Simulation summary

| Crystal | Space group | Theory | Result |
|---|---|---|---|
| Ag2TiTeO6 | R3, no. 146 | r²SCAN | cell volume V (hexagonal axes) 394.8 Å³; number of atoms in the cell 30 |
| ScCu4Ga | F-43m | PET-OMat-S (machine-learned potential) | cell volume V (Z = 4) 335.6 Å³ |
| Zr2CoSi2 | Immm, no. 71 | HSE | cell volume V 156.4 Å³; number of atoms in the cell 10 |
| Rb4K8SbAsBi2 | Imm2, no. 44 | MACE-MPA-0 (machine-learned potential) | cell volume V (32 atoms) 1471 Å³ |
| TiNb3Ga2C2 | P3m1, no. 156 | r²SCAN | cell volume V (8 atoms) 113.7 Å³ |
| Y2Se3 (yttrium sesquiselenide) | R-3c, no. 167 | r²SCAN | cell volume V (hexagonal axes, 30 atoms) 866.1 Å³; volume per atom 28.87 Å³ |
| HfZrSe4 | P-3m1, no. 164 | PBE+D3(BJ) | cell volume V (6 atoms) 145.6 Å³ |
| Hf3Zr2TiN6 | C2/m, no. 12 | GGA-PBEsol | cell volume V (Z = 2) 269.3 Å³ |
| GeP3 | Pmm2 | r²SCAN | cell volume V (Z = 1) 68.76 Å³ |
| Ag3Ga2P3 | P63 | r2SCAN+rVV10 | cell volume V (48 atoms) 938.4 Å³ |
| Sc3MgGa2 | P4/mmm, no. 123 | HSE | cell volume V 120.1 Å³; number of atoms in the cell 6; volume per atom 20.02 Å³ |
| ZnHgTe2 | P3m1, no. 156 | GGA-PBEsol | cell volume V (8 atoms) 249.3 Å³ |
| Ge2Sc2SeTe4 | Cm, no. 8 | GGA-PBEsol | cell volume V 484.4 Å³; number of formula units Z 2 |
| Ge2Bi4Se3Te5 | R3m, no. 160 | optB88-vdW | cell volume V (hexagonal axes) 1304 Å³; number of formula units Z 3; volume per atom 31.04 Å³ |
| Mn2Co2Pd2GaAl | P-4m2, no. 115 | HSE03 | cell volume V 111.4 Å³; number of atoms in the cell 8 |
| Cs2RbWF6 | Fm-3m, no. 225 | r2SCAN+U | cell volume V 840.4 Å³; number of formula units Z 4 |
| TiGeSi | Fdd2, no. 43 | PET-OMat-S (machine-learned potential) | cell volume V (Z = 8) 364.1 Å³; volume per atom 15.17 Å³ |
| rhombohedral lanthanum aluminum oxide | - | PET-OMat-S (machine-learned potential) | cell volume V (hexagonal axes, 30 atoms) 334.2 Å³ |
| Cs3KAu2P2 | Pm, no. 6 | HSE | cell volume V 273.6 Å³; number of formula units Z 1 |
| Cs2AuAs | Cmcm, no. 63 | r²SCAN | cell volume V (16 atoms) 591.8 Å³ |
| TiNb3 | Immm, no. 71 | r²SCAN | cell volume V 142.2 Å³; number of formula units Z 2 |
| 2H-silver gallate | - | LDA+U | cell volume V 92.36 Å³; number of formula units Z 2 |
| CsCl-type ZnAu | - | GGA-PBEsol | cell volume V 30.79 Å³; number of formula units Z 1; volume per atom 15.39 Å³ |
| V5Pd | C2/m | r²SCAN | cell volume V (Z = 2) 161.3 Å³ |